Calculated properties

LiIrNiGa (Imm2)
functional: PBEsol
conventional cell volume (Z = 2): 95.78 Å³

HfNbVTe6 (P3m1)
functional: r2SCAN+rVV10
unit cell volume: 250.3 Å³
number of formula units Z: 1